We ran HSE06 on Sm2(CN2)3 (R-3c) (remark: 4f levels left out) and found that its theoretical band gap is 4.98 eV.
When lanthanum iron nickel silicide (La2FeNiSi4) (Amm2) is calculated with r2SCAN, the logarithmic volume derivative of the magnetic moment is 1.39 and the bulk modulus (K) is 104 GPa.
When rhombohedral double perovskite Ba2BiSbO6 is calculated with r2SCAN, the ⟨ε∞⟩ is 4.901, the polarization-averaged long-wavelength refractive index is 2.214 and the birefringence Δn (ne − no) is -0.032.
When barium lanthanum silver sulfide (BaLaAgS3) (Cmcm) is calculated with HSE06, the minimum optical phonon frequency ω_min at the Γ point (imaginary modes negative) is 46.02 cm-1.
We ran r2SCAN on CaFe2AsP (I4mm) and found that its shortest Fe–P distance is 2.28 Å, its shortest Fe–As distance is 2.41 Å and its shortest Ca–P distance is 3.14 Å.
We ran r2SCAN on LaNb2N4 (Cmcm) and found that its interband imaginary permittivity ε″ at 0.5 eV is 1.0, its interband imaginary permittivity ε″ at 0.75 eV is 1.9, its interband imaginary permittivity ε″ at 1 eV is 3.6, its interband imaginary permittivity ε″ at 1.25 eV is 6.0, its interband imaginary permittivity ε″ at 1.5 eV is 8.8 and its interband imaginary permittivity ε″ at 2 eV is 9.7.
We ran r2SCAN on intermetallic Ba2AgZn (P4/mmm) and found that its plasma energy ħω_p is 4.73 eV, its root mean square (RMS) electron velocity on the Fermi surface is 5.51 ×10⁵ m/s, its ρλ is 12.7 ×10⁻¹⁶ Ω m², its ωp,min is 4.67 eV, its maximum plasma frequency is 4.76 eV and its product of bulk resistivity and mean free path (ρ0λ) along the optimal axis is 12.5 ×10⁻¹⁶ Ω m².
We ran r2SCAN on lanthanum gallium germanide (LaGaGe) (P3m1) and found that its elastic shear modulus is 50.0 GPa, its tensile modulus is 121 GPa, its Poisson's ratio is 0.21, its theoretical density is 6.56 g/cm^3, its bulk modulus (K) is 68.7 GPa and its A^U is 0.82.